DFT results

Formula & Space group & Method & Result \\
\hline
Hf$_{2}$SnSe$_{4}$Te$_{2}$ & #156 & r2SCAN+D3(BJ) & cell volume V (9 atoms) 244.8 Å³ \\
Fe$_{2}$InB$_{2}$ & #65 & PBEsol & conventional cell volume (Z = 2) 101.2 Å³; volume per atom 10.12 Å³ \\
CuGaSeTe & R3m & PET-OMat-S (machine-learned potential) & unit-cell volume (hexagonal axes) 310.8 Å³; number of atoms in the cell 12 \\
VCl$_{3}$ & #12 & r2SCAN+D3(BJ) & cell volume (Z = 4) 361.5 Å³ \\
Ag3SbO4 & P-43n & MACE-MPA-0 (machine-learned potential) & unit cell volume (16 atoms) 256.1 Å³ \\
Ag$_{2}$InAsSe$_{4}$ & #82 & r2SCAN & conventional cell volume (16 atoms) 448.9 Å³ \\
NaGaPH & #186 & SevenNet-l3i5 (machine-learned potential) & unit cell volume (Z = 2) 139.9 Å³; volume per atom 17.48 Å³ \\
MnCmO$_{3}$ & #62 & r2SCAN+U & volume of the unit cell 239.2 Å³; number of atoms in the cell 20; volume per atom 11.96 Å³ \\
LiMg4Cd2AlTe8 & I-4m2 & r2SCAN+rVV10 & unit-cell volume (Z = 2) 1045 Å³ \\
B2 TaRu & - & PBE & unit-cell volume (Z = 1) 31.91 Å³ \\
V$_{2}$MoFe & #225 & MACE-MPA-0 (machine-learned potential) & unit cell volume 212.0 Å³; number of formula units Z 4; volume per atom 13.25 Å³ \\
Ba$_{10}$N$_{5}$ClBr$_{4}$ & #166 & PET-OMat-S (machine-learned potential) & unit-cell volume (hexagonal axes) 1798 Å³; number of atoms in the cell 60; volume per atom 29.97 Å³ \\